DFT results

La2Ru3PtGe4 (No. 115) by r²SCAN => N(EF) 0.46 per eV per atom
La6MgGe2Se14 (No. 143) by HSE06 => theoretical direct gap Eg^dir 2.53 eV, theoretical energy gap including spin-orbit interaction 2.06 eV, theoretical smallest same-k valence-to-conduction gap with SOC 2.39 eV
Sc5Co4Sb (No. 123) by PBEsol+DMFT => long-time d-shell moment in the paramagnet (maximum over sites) 0.225 Bohr magnetons, maximum short-time (τ = 0) d-shell moment 1.425 Bohr magnetons, effective mass enhancement 1.310
LaPtCuGa2 (P4/nmm) by r²SCAN => imaginary part of the dielectric constant due to interband transitions at 3 eV 7.5, imaginary part of the dielectric constant due to interband transitions at 5 eV 7.3